According to HSE06, a pair made of Be substituting for Ga and an In vacancy defect in CuAu-I ordered In<sub>0.5</sub>Ga<sub>0.5</sub>As in P-4m2 (modeled as an ordered alloy) (remark: Be_Ga–v_In can rearrange into a lower defect; v_In can rearrange into a lower defect) has an E<sub>b</sub> (positive = bound) for Fermi level at the conduction band minimum of -0.36 eV.